| Formula | Functional | Minimum atom–atom distance between film and substrate [Å] | Dipole potential step across the interface [eV] |
|---|---|---|---|
| I4/mmm WSi2(110) on Imma MgB7(001) | r2SCAN+rVV10 | 2.04 | 0.35 |